Calculated properties

When hole-type charge carriers in Ba2Sr(PO4)2 (R-3m, rhombohedral) is calculated with HSE06 with spin–orbit coupling, the Seebeck coefficient at 300 K and a carrier concentration of 1e+18 cm⁻³ is 675 uV/K, the Seebeck coefficient at 300 K and a carrier concentration of 1e+19 cm⁻³ is 477 uV/K, the Seebeck coefficient at 300 K and a carrier concentration of 1e+20 cm⁻³ is 285 uV/K and the Seebeck coefficient at 300 K and a carrier concentration of 1e+21 cm⁻³ is 122 uV/K.